Calculated properties

| compound | space group | case | functional | remark | result |
|---|---|---|---|---|---|
| Rh₂NbZr₃ | #123 | - | DFT-r2SCAN | - | Drude plasma energy ħΩ_p 4.29 eV; vF,rms 4.36 ×10⁵ m/s; ρ·λ 12.2 ×10⁻¹⁶ Ω m²; smallest principal plasma frequency 2.83 eV; max. plasma freq. 4.86 eV; ρλ product along the best axis 9.54 ×10⁻¹⁶ Ω m² |
| CrNi14Ir | Amm2 | - | DFT-r2SCAN | - | Js 0.84 T; spin polarisation P(EF) -57 % |
| IrHf₃N | #63 | 193Ir Mössbauer parameters | DFT-r2SCAN | - | Ir isomer shift relative to Ir metal 1.88 mm/s |
| elpasolite BiAgCs₂Cl₆ | - | hole transport | r²SCAN + SOC | - | S (600 K, doping 1e+18 cm⁻³) 620 μV/K; S (600 K, doping 1e+19 cm⁻³) 423 μV/K; S (600 K, doping 1e+20 cm⁻³) 232 μV/K; S (600 K, doping 1e+21 cm⁻³) 60 μV/K |
| V₇Ge | #200 | - | DFT-r2SCAN | - | mass density 6.69 g/cm^3; decomposition energy ΔEd (compound minus competing phases) -13 meV per atom; atomization energy per atom 4.78 eV/atom; N(EF) 0.88 per eV per atom |
| Zr6N2O | Pnnm | (001) surface, 4.9 Å film | DFT-HSE06 | doubtful: it includes the strain energy of another functional's geometry | γ_surf 2.2 J/m2 |
| BPAs (As content 10.8%) | #216 | random solid solution | DFT-r2SCAN | - | alloy mixing energy E_mix 4.5 meV per atom; regular solution parameter Ω 0.094 eV per shared site; mass density 3.25 g/cm^3; relative volume of mixing ΔV_mix/V_Vegard -0.1 % |
| karrooite (Ti₂MgO₅) | - | - | DFT-r2SCAN | - | Debye velocity vD 5.21 km/s; maximum sound velocity over all directions 9.51 km/s; speed of the slowest acoustic mode in its slowest direction 3.91 km/s; characteristic acoustic impedance of the polycrystalline material 32.3 MRayl; κ_min (Cahill, 300 K) 1.44 W/m·K |
| CaNF | C2/m | - | DFT-r2SCAN | - | theoretical Eg^dir 0.94 eV |
| Si₅As₆O₂₅ | #2 | point defect Va_O× | DFT-r2SCAN | - | change in net spin moment caused by a single vacancy 0.00 μ_B |
| half-Heusler SnCuMg | - | (111) slab | DFT-r2SCAN | - | adsorption energy of intact NH₃ (r²SCAN) -1.00 eV |
| ZnPbMg₂Te₄ | #6 | fixed Mg₂HgZnTe₄ cell | MN12-SX | - | theoretical energy gap 1.0 eV |
| Zn₅Ag₇Sr | #44 | - | DFT-r2SCAN | - | strontium 4d density of states at the Fermi energy per eV per strontium atom 0.64; silver 4d density of states at the Fermi energy per eV per silver atom 0.039; zinc 3d density of states at the Fermi energy per eV per zinc atom 0.007 |
| Sc3GaAl2N6 | P3m1 | on the lattice of In3GaAl2N6 | DFT-PBEsol | - | frequency of the lowest Γ-point optical mode (negative values denote imaginary frequencies) 68.82 1/cm |
| RhLaC₂ | #76 | - | r²SCAN+rVV10 | - | volume 15 Å3/atom |
| GdVO4 | I41/amd | - | PBEsol+U | - | magnetic moment per atom 1.2 μ_B/atom |
| Ag9Au17Bi | Imm2 | - | DFT-PBEsol | - | magnetic moment per atom 0.0 μ_B/atom |
| PdLaGe | #187 | - | DFT-r2SCAN | - | wavelength of the dip in R(λ) 560 nm; reflectance at the dip minimum 39 % |
| LiVTeO6 | P-31c | - | DFT-r2SCAN | - | energy separation ΔE to the next valence band 0.00 eV |
| Al₃Cu₁₂Si | #123 | - | DFT-r2SCAN | - | Drude plasma energy ħΩ_p 7.70 eV; vF,rms 10.0 ×10⁵ m/s; ρ·λ 8.53 ×10⁻¹⁶ Ω m²; smallest principal plasma frequency 7.39 eV; max. plasma freq. 7.85 eV; ρλ product along the best axis 8.13 ×10⁻¹⁶ Ω m² |
| Hf4CS5 | C2/m | - | DFT-r2SCAN | - | hafnium 5d density of states at the Fermi energy per eV per hafnium atom 0.54; carbon 2p density of states at the Fermi energy per eV per carbon atom 0.051; sulfur 3p density of states at the Fermi energy per eV per sulfur atom 0.13 |
| MgCa₂TeO₆ | #14 | electrons as charge carriers | HSE06 + SOC | - | maximum PF/τ at 300 K 3.0 ×10¹⁰ W/(m K² s); maximum PF/τ at 600 K 8.1 ×10¹⁰ W/(m K² s); maximum PF/τ at 900 K 14 ×10¹⁰ W/(m K² s) |
| Pb₄I₃Br₅ | #156 | - | r²SCAN+rVV10 | - | electron mass m* in the basal (ab) plane 0.37 m₀ |
| ZrCaO₃ | #161 | - | DFT-r2SCAN | - | spontaneous electric polarisation (Ps) 51.5 μC/cm2; upper bound on the polarization switching barrier 23.3 meV per atom; upper bound on the polar well depth 23.3 meV per atom; upper bound on the ideal switching field 8.5 MV/cm; excess energy of the non-polar reference phase over the polar crystal 23.3 meV per atom |